PET-OMAD, quasi-harmonic to first order (on a structure that the potential relaxed and DFT didn't) run on Hf3BN (space group R-3m, rhombohedral) finished: mean linear thermal expansion at 300 K by a learned potential = 6.4 10⁻⁶/K, mean linear thermal expansion from 300 to 1000 K by a learned potential = 7.3 10⁻⁶/K, mean Grüneisen parameter at 300 K by a learned potential = 1.30, thermal expansion along a at 300 K by a learned potential = 6.9 10⁻⁶/K, thermal expansion along b at 300 K by a learned potential = 6.9 10⁻⁶/K, thermal expansion along c at 300 K by a learned potential = 5.4 10⁻⁶/K
r²SCAN run on NaRh3B2 (space group P6/mmm, hexagonal) finished: formation energy = -0.41 eV/atom
r²SCAN run on Li3Tl (space group Fm-3m) finished: formation energy = -0.26 eV/atom
GGA-PBE run on HoLuPt (space group P-62m, hexagonal) finished: volume = 24.1 Å³/atom